compound; symmetry; case; functional; remark; result
Mg3ZnPb2S4Se2; P1; +0.75% biaxial strain in the (001) plane; PBEsol; -; "hole mass (harmonic mean over directions) 1.121 m_e; energy relative to the unstrained cell 0.369 meV/atom; mean in-plane stress, positive in tension 0.337 GPa"
Na2MnSnCl6 (sodium manganese tin chloride); R3; -; r2SCAN; -; "hole mass (harmonic mean over directions) 0.876 m_e; largest spin moment on one atom 4.555 μB"
BaSiTe3; P-1; -; PBEsol; -; "hole mass (harmonic mean over directions) 0.388 m_e; shear modulus (Hill average) 9.47 GPa; Young's modulus (Hill average) 23.99 GPa; Poisson's ratio (Hill average) 0.267; longitudinal speed of sound in a polycrystal 2.384 km/s"
Rb2TeCl4Br2; I4/mmm; -; PBEsol; -; hole mass (harmonic mean over directions) 1.260 m_e
Bi2TeO6; Aea2; (001) biaxial strain, ε = -1.5%; PBEsol; -; "hole mass (harmonic mean over directions) 2.554 m_e; energy relative to the unstrained cell 4.605 meV/atom; mean in-plane stress, positive in tension -3.363 GPa"
Mg3Al2P4; C2/c; -; AM05; -; hole mass (harmonic mean over directions) 0.424 m_e
silver metaborate; C2/c; -; PBEsol+D3(BJ); -; hole mass (harmonic mean over directions) 1.709 m_e
K2PdF6; Fm-3m; -; PBEsol; doubtful; hole mass (harmonic mean over directions) 4.923 m_e
C6H12N3OP; R3m; at 2 GPa; r2SCAN; -; hole mass (harmonic mean over directions) 1.841 m_e
Pb2SnZnTe4 (lead tin zinc telluride); Pm; -; PBEsol; -; "hole mass (harmonic mean over directions) 0.313 m_e; median energy of the optical transitions 2.585 eV"
ScAgFr2Br2Cl4; I4/mmm; -; TM; -; hole mass (harmonic mean over directions) 0.797 m_e
Sr2Sc2O5 (strontium scandium oxide); P4/mmm; uniaxially strained by -2% along [100]; PBEsol; doubtful; hole mass (harmonic mean over directions) 1.135 m_e
phase III potassium nitrate; -; (10-10) biaxial strain, ε = +1%; r2SCAN; -; "hole mass (harmonic mean over directions) 3.522 m_e; energy relative to the unstrained cell -0.044 meV/atom; mean in-plane stress, positive in tension 0.284 GPa"
AlGa3SbAs3; Pmm2; -; r2SCAN; -; hole mass (harmonic mean over directions) 0.135 m_e
LuLi5F8 (lutetium lithium fluoride); I-4m2; -; r2SCAN; doubtful: two programs disagree under PBEsol; hole mass (harmonic mean over directions) 8.858 m_e
Au3TaSe4 (gold tantalum selenide); P-43m; -; LDA; -; "hole mass (harmonic mean over directions) 0.383 m_e; shear modulus (Hill average) 18.23 GPa; Young's modulus (Hill average) 47.19 GPa; elastic constant C11 73.83 GPa; elastic constant C12 20.36 GPa"